Q: What does revPBE+D3 give for fcc Sr?
A: The cell volume (4 atoms) is 211.0 Å³.

Task: estimate the PET-OMat-S (machine-learned potential) result for Hf2WPt [Cmmm].
Answer: cell volume 146.3 Å³, number of formula units Z 2 and volume per atom 18.29 Å³

Task: estimate the r2SCAN result for monoclinic BaAu$_{11}$In [C2/m].
Answer: cell volume 522.9 Å³, number of formula units Z 2 and volume per atom 20.11 Å³

Task: estimate the SevenNet-0 (machine-learned potential) result for trigonal RhNi$_2$Te$_6$ [P$\bar{3}$1m].
Answer: cell volume (9 atoms) 219.3 Å³ and volume per atom 24.36 Å³

Task: estimate the r2SCAN result for K2NaLiTeSe [I212121].
Answer: cell volume 717.3 Å³, number of atoms in the cell 24 and volume per atom 29.89 Å³

Q: What does r2SCAN give for AlB5N6 [P3m1]?
A: The cell volume (12 atoms) is 79.63 Å³.

Q: What does HSE06 give for BaSrNCl [R3m]?
A: The cell volume (hexagonal axes, Z = 3) is 303.5 Å³.

Task: estimate the HSE06 result for orthorhombic CdPt$_3$O$_6$ [Cmmm].
Answer: cell volume 231.4 Å³ and number of formula units Z 2

Q: What does PET-OMat-S (machine-learned potential) give for cubic Na$_3$SH [Pm$\bar{3}$m]?
A: The cell volume (5 atoms) is 86.97 Å³.

Q: What does vdW-DF give for rhombohedral SbInS$_3$ [R3c]?
A: The cell volume (hexagonal axes) is 806.2 Å³, the number of atoms in the cell is 30 and the volume per atom is 26.87 Å³.

Task: estimate the r2SCAN result for rhombohedral MgZn$_2$WO$_6$ [R3].
Answer: cell volume (hexagonal axes, 30 atoms) 318.9 Å³ and volume per atom 10.63 Å³

Q: What does PBE give for ZnNi2O4 [I41/amd]?
A: The cell volume (Z = 4) is 283.6 Å³ and the volume per atom is 10.13 Å³.